SnBaLiNaO4 (I-4) was studied in PBEsol, where its electron band mass equals 0.41 m_0.
Within r²SCAN, a-B14Fe78Hf8 (remark: a learned potential made the glass) is found to have a mass per unit volume of 8.40 g/cm3.
Within r²SCAN, Y6C3SeS2 (C2/m) is found to have an electron effective mass me* at 18° to [10−1] of 0.24 m_0 and an electron effective mass perpendicular to that direction of 0.18 m_0.
I-42m Ag2BaGeS4(001) on Fm-3m BaSe(100) was studied in r2SCAN+rVV10 with HSE06 band edges, where its valence band discontinuity ΔEv (positive if higher in Ag2BaGeS4) equals 0.26 eV and its conduction band discontinuity ΔEc (positive if higher in Ag2BaGeS4) equals -0.79 eV.
Within HSE06, GaSb is found to have a computed lowest direct bandgap of 0.86 eV. Measurements on it find a band gap of 0.7 eV (cubic, 300 K).
Sn4Zr8CN3 (P-3m1) (vacancy: N1) was studied in r2SCAN, with the LDA for the positron, unrelaxed, where its positron lifetime with N1 missing equals 157 ps.
Within r²SCAN, TaMo3CN (Cm) is found to have a unit-cell parameter a of 10.05 Å, a lattice constant b of 2.942 Å, a unit cell dimension c of 5.167 Å, a theoretical density of 10.92 g/cm3, an average distance from each atom to its closest neighbor of 2.111 Å and an angle β between the conventional lattice vectors a and c of 99.80 degrees.
Rb3CsP2Br10 (Pmm2) (at p = 1 GPa) was studied in HSE06, where its mean atomic volume equals 35 A^3/atom.